DFT results

| Formula | Symmetry | Theory | Remark | Pugh's ratio B/G | Longitudinal wave velocity [km/s] | Shear-wave speed c$_s$ [km/s] | Average elastic wave velocity v$_m$ [km/s] | θ$_D$ [K] | Minimum lattice contribution to the thermal conductivity [W/m-K] |
|---|---|---|---|---|---|---|---|---|---|
| Sb$_3$SeS$_3$ | P$\bar{1}$ | r2SCAN+rVV10 | metallic, and in good metals electrons carry most of the heat | 1.76 | 2.52 | 1.43 | 1.59 | 157 | 0.33 |
| BaMg$_2$CrN$_4$ | Pmn2$_1$ | r2SCAN meta-GGA | - | 2.39 | 6.16 | 3.19 | 3.57 | 439 | 1.2 |
| Hf$_3$Fe$_2$Rh | P4/mmm | r2SCAN meta-GGA | metallic, and in good metals electrons carry most of the heat | 2.30 | 4.53 | 2.37 | 2.66 | 313 | 0.81 |
| GdCrO4 | I4122 | r2SCAN+U | - | 2.88 | 5.91 | 2.88 | 3.23 | 403 | 1.1 |